Computed values

Crystal, Space group, Theory, Result
FeS4Ta, #65, DFT-PBE, unit cell volume 219.4 Å³; number of atoms in the cell 12
CdMgSSe, #160, PET-OMat-S (machine-learned potential), conventional cell volume (hexagonal axes) 317.7 Å³; number of atoms in the cell 12
LaRu2Si2N, I4/mmm, PET-OMat-S (machine-learned potential), cell volume (Z = 2) 194.8 Å³
Al2CaO6Sn, #155, rigid-ion Morse (force field), "volume of the unit cell (hexagonal axes, Z = 3) 301.3 Å³; volume per atom 10.04 Å³"